Calculated properties

Ru₃Pd₃Al₅Ga (#35) by PBEsol -> volume of the unit cell 327.3 Å³, number of formula units Z 2
SnSi11 (C222) by GFN1-xTB (tight binding) -> unit cell volume 412.3 Å³, number of atoms in the cell 24
RbVN₂ (#122) by MACE-MPA-0 (machine-learned potential) -> volume of the conventional unit cell (Z = 4) 277.2 Å³, volume per atom 17.32 Å³
LaOs₂Si₂ (#139) by SevenNet-0 (machine-learned potential) -> volume of the unit cell (Z = 2) 181.0 Å³
rock-salt sodium chloride (#225) by PBE -> unit cell volume (8 atoms) 184.8 Å³
Ta4SiC2As (P-6m2) by LDA -> cell volume V 107.4 Å³, number of formula units Z 1
HfSn₃O₈ (#111) by PBEsol -> unit cell volume 135.5 Å³, number of atoms in the cell 12, volume per atom 11.29 Å³
half-Heusler TiNiSb by PBEsol -> cell volume (12 atoms) 202.4 Å³
antimony telluride (#12) by r2SCAN+rVV10 -> volume of the unit cell (Z = 4) 665.0 Å³, volume per atom 33.25 Å³
CaNiSi (Pnma) by r2SCAN -> conventional cell volume (12 atoms) 202.9 Å³
Ba₂₄Pt₃Ti₂₀O₆₉(CO₃) (#156) by r2SCAN -> volume of the unit cell 1622 Å³, number of atoms in the cell 120, volume per atom 13.52 Å³
LiMgAuSe2 (Pccm) by SevenNet-l3i5 (machine-learned potential) -> volume of the conventional unit cell (Z = 2) 229.8 Å³
In3GaAsPSb2 (Cm) by PBEsol -> cell volume 464.4 Å³, number of formula units Z 2
InCrNbO₇ (#29) by r2SCAN+rVV10 -> unit cell volume 484.0 Å³, number of atoms in the cell 40
TaPt₃S₃Se₅ (#156) by HSE06+D3(BJ) -> unit cell volume 228.7 Å³, number of formula units Z 1
CaAg4Bi2 (R-3m) by PBE -> cell volume V (hexagonal axes, 21 atoms) 500.4 Å³